Q: What does r²SCAN+D3 give for the W-Al compound WAl4 [Cm]?
A: The volume is 15.6 Å³/atom.

Task: estimate the HSE06 result for Mg on Ge's site in MgGe2O5 [P-1] (site 1b at 0 0 0.5).
Answer: transition level above valence band (-1/-2) 1.48 eV and transition level below conduction band (-1/-2) 3.18 eV